First-principles data

* WNb (Cmmm, no. 65): DFT-r2SCAN atomic volume 17 Å³/atom
* La2AsBr2 (C2/m, no. 12): r2SCAN+D3(BJ) unit cell dimension a 7.474 Å, cell length b 4.321 Å, lattice parameter c 10.04 Å, density 5.249 g/cc, ⟨dNN⟩ 3.041 Å, mean As–neighbor distance (6 nearest neighbors) 3.009 Å
* Al3GaPd4 (R-3m, no. 166): DFT-r2SCAN (remark: metallic, and in good metals electrons carry most of the heat) K/μ 3.26, longitudinal sound velocity 5.34 km s⁻¹, shear sound velocity 2.49 km s⁻¹, average sound speed v_avg 2.80 km s⁻¹, ΘD 344 K, κph,min 0.98 W/m-K
* AlHo2Si2 (Immm, no. 71), (011)-oriented surface, terminated by a half-occupied layer of Al over HoSi: DFT-r2SCAN outward relaxation of surface Al atoms relative to the slab center -0.32 Å
* Lu2MgN (P6_3/mmc, no. 194), on the lattice of MgSc2N: DFT-r2SCAN DOS near EF (about ±0.2 eV) 0.884 states/eV per atom
* AlInSrTe4 (P4/nbm, no. 125), at 300 K: r2SCAN+rVV10 frequency below which phonons contribute 50% of κL in 100 nm grains 39 cm-1, frequency below which phonons contribute 90% of κL in 100 nm grains 87 cm-1
* PtSr2Ge2 (C2/m, no. 12): DFT-r2SCAN DOS(EF) 0.37 per eV per atom
* BaSn3 (P63/mmc): DFT-r2SCAN interband part of Im ε(ω) at a photon energy of 3 eV 17, interband part of Im ε(ω) at a photon energy of 5 eV 5.9